Compound; Symmetry; Functional; low-frequency dielectric constant; observed
K4Po2Te; R-3m; r2SCAN+rVV10; 9.0; -
tetragonal PbTiO3; P4mm; PBE; 32.9; static permittivity = 200 (perovskite, approximate value)